Calculated properties

I6 In1 K3 Tl2 (C2/m)
functional: r2SCAN+rVV10
occupation n_3p per K atom: 6.0
occupied K 3p band center relative to the valence band maximum: -13.31 eV
occupation n_6s per Tl atom: 2.0
occupied Tl 6s band center relative to the valence band maximum: -4.19 eV
occupation n_6p per Tl atom: 0.9
occupation n_5s per In atom: 2.0

Hf4 La1 N6 (Cmcm)
functional: DFT-r2SCAN
occupation n_5d per La atom: 1.4
EF-referenced center of mass of the occupied La 5d partial DOS: -4.42 eV
occupation n_4f per La atom: 0.2
EF-referenced center of mass of the occupied La 4f partial DOS: -3.57 eV
occupation n_5d per Hf atom: 2.1
EF-referenced center of mass of the occupied Hf 5d partial DOS: -5.01 eV

C16H16BrNO3 (P-1)
functional: r2SCAN+rVV10
occupation n_2p per N atom: 3.6
occupied N 2p band center relative to the valence band maximum: -3.64 eV
occupation n_4p per Br atom: 5.0
occupied Br 4p band center relative to the valence band maximum: -2.77 eV

Cr3 Cu2 Mn1 Se8 (R-3m)
functional: DFT-r2SCAN
occupation n_4p per Se atom: 4.6
EF-referenced center of mass of the occupied Se 4p partial DOS: -3.19 eV

Eu(CH3ON)2(HCO2)3 (C2)
functional: DFT-r2SCAN
occupation n_4f per Eu atom: 6.2
occupied Eu 4f band center relative to the valence band maximum: -0.84 eV
occupation n_2p per C atom: 2.0
occupied C 2p band center relative to the valence band maximum: -5.69 eV
occupation n_2p per O atom: 4.7
occupied O 2p band center relative to the valence band maximum: -2.82 eV

C1 Mg1 Sb1 Sc2 (P4/mmm)
functional: DFT-r2SCAN
occupation n_5p per Sb atom: 4.2
EF-referenced center of mass of the occupied Sb 5p partial DOS: -3.90 eV

Br6 Pd1 Rb2 Sn1 (Fm-3m)
functional: r2SCAN+rVV10
occupation n_5p per Sn atom: 1.7
occupation n_4p per Br atom: 5.5
EF-referenced center of mass of the occupied Br 4p partial DOS: -3.22 eV

Ag1 Br6 Cr1 K1 (P312)
functional: r2SCAN+U+rVV10
occupation n_3p per K atom: 6.0
EF-referenced center of mass of the occupied K 3p partial DOS: -12.64 eV
occupation n_4d per Ag atom: 9.7
EF-referenced center of mass of the occupied Ag 4d partial DOS: -3.26 eV
occupation n_3d per Cr atom: 4.5
EF-referenced center of mass of the occupied Cr 3d partial DOS: -2.75 eV

Ba2SnSe3F2 (Pnma)
functional: r2SCAN+rVV10
occupation n_4p per Se atom: 4.8
occupied Se 4p band center relative to the valence band maximum: -1.42 eV
occupation n_2p per F atom: 5.8
occupied F 2p band center relative to the valence band maximum: -3.95 eV

CsBaVS4 (Pnma)
functional: r2SCAN+rVV10
occupation n_5p per Cs atom: 6.0
occupied Cs 5p band center relative to the valence band maximum: -7.48 eV
occupation n_5p per Ba atom: 6.0
occupied Ba 5p band center relative to the valence band maximum: -12.10 eV
occupation n_3d per V atom: 3.8
occupied V 3d band center relative to the valence band maximum: -2.44 eV

La6PdGa3 (Pnnm)
functional: DFT-r2SCAN
occupation n_4s per Ga atom: 1.2
EF-referenced center of mass of the occupied Ga 4s partial DOS: -5.63 eV
occupation n_4p per Ga atom: 2.1
EF-referenced center of mass of the occupied Ga 4p partial DOS: -1.12 eV

Fe2 Ga2 Pt1 Rh1 Ti2 (P-4m2)
functional: DFT-r2SCAN
occupation n_5d per Pt atom: 8.9
EF-referenced center of mass of the occupied Pt 5d partial DOS: -4.48 eV
occupation n_4s per Ga atom: 1.2
EF-referenced center of mass of the occupied Ga 4s partial DOS: -7.63 eV
occupation n_4p per Ga atom: 2.6
EF-referenced center of mass of the occupied Ga 4p partial DOS: -3.70 eV

Bi2 Pd1 Rh1 (P-3m1)
functional: DFT-r2SCAN
occupation n_6p per Bi atom: 3.1
EF-referenced center of mass of the occupied Bi 6p partial DOS: -3.44 eV

Sb2 Se6 Tl3 Y1 (C2/m)
functional: r2SCAN+rVV10
occupation n_6s per Tl atom: 1.9
occupied Tl 6s band center relative to the valence band maximum: -4.72 eV
occupation n_6p per Tl atom: 1.0
occupation n_4d per Y atom: 1.8
occupation n_5s per Sb atom: 1.9
occupied Sb 5s band center relative to the valence band maximum: -8.16 eV

K3PuO4(OH)2·2H2O (P21/c)
functional: r2SCAN+U
occupation n_2p per O atom: 4.8
occupied O 2p band center relative to the valence band maximum: -2.34 eV
occupation n_1s per H atom: 0.3
occupied H 1s band center relative to the valence band maximum: -6.35 eV

Au1 Ge1 Mg1 (F-43m)
functional: DFT-r2SCAN
occupation n_5d per Au atom: 9.7
EF-referenced center of mass of the occupied Au 5d partial DOS: -5.35 eV
occupation n_4s per Ge atom: 1.7
EF-referenced center of mass of the occupied Ge 4s partial DOS: -8.32 eV
occupation n_4p per Ge atom: 3.4
EF-referenced center of mass of the occupied Ge 4p partial DOS: -2.92 eV